NaGa3Se5 (space group P21/c, monoclinic); an independent-particle absorption spectrum (r2SCAN+rVV10, shifted to HSE06's gap) (remark: 0.56 eV above the gap); photon energy at α = 1 × 10⁴ cm⁻¹ 3.22 eV